Calculated properties

According to HSE06, Cd on Ga's site next to Mn on Ga's site in wurtzite GaN [P63mc] has a binding energy (positive if they attract) (Fermi level at the valence band's top) of 0.70 eV, a binding energy (positive if they attract) (Fermi level at mid-gap) of 0.33 eV, a binding energy (positive if they attract) (Fermi level at the conduction band's bottom) of -0.48 eV and a binding energy (positive if they attract) (between neutral defects) of 1.15 eV.
At the PBEsol level, the (031) face of Ti₅Nb₃SnO [No. 20] shows a work function of 3.58 eV.
According to MS-B86bl, HfBiSb [No. 129] ((1+1) SL) has a formation energy of -0.19 eV per atom.
At the r2SCAN level, CeTh₃S₈ [No. 139] shows an energy above hull of 15 meV/atom, a cohesive energy of 6.03 eV/atom, a density of 6.16 g/cm³ and a formation energy with spin-orbit coupling of -2.237 eV/atom.